Computed values

## Ag₂Cu₂Al (R3m)
GGA-PBEsol results
unit cell volume (hexagonal axes): 215.3 Å³
number of atoms in the cell: 15